First-principles data

With r2SCAN+rVV10, we obtain for Cd substituting for Ga (next to 12 Fe and 2 Ga) in Fe13Ga3 [Amm2] (1 in 6) (remark: doubtful: it includes the strain energy of another functional's geometry) a substitution energy E_sub of 1.66 eV.
Calculations on Cl_S (site 4 of 4) in hexagonal V2TaMoS8 [P-6m2, no. 187] (1/24 substitution) with PET-OMat-S (machine-learned potential) (remark: doubtful: it includes the strain energy of another functional's geometry) yield a substitution energy E_sub of -0.77 eV.